Simulation summary

Ca2GaRhO5 (Cmc21) was studied in r2SCAN meta-GGA, where its hydrostatic bulk modulus equals 101 GPa. Within r2SCAN meta-GGA, Y3CuN (Cmcm, No. 63) is found to have a hydrostatic bulk modulus of 82.4 GPa. Within r2SCAN+rVV10, Y3AsSe6 (Cmc2_1, No. 36) is found to have a hydrostatic bulk modulus of 53.1 GPa. Within r2SCAN meta-GGA, Ca12Al14O33 (I-4) is found to have a hydrostatic bulk modulus of 106 GPa. Sr2MnTaO6 (I4/mmm, No. 139) was studied in r2SCAN+U, where its hydrostatic bulk modulus equals 161 GPa. Within r2SCAN meta-GGA, Cs2MgFe(CN)6 (Fm-3m) is found to have a hydrostatic bulk modulus of 54.8 GPa. Within r2SCAN meta-GGA, ZrNb(PO4)3 (R3c, No. 161) is found to have a hydrostatic bulk modulus of 75.9 GPa. Within r2SCAN meta-GGA, BiBO3 (bismuth orthoborate) (P2/c, No. 13) is found to have a hydrostatic bulk modulus of 73.9 GPa.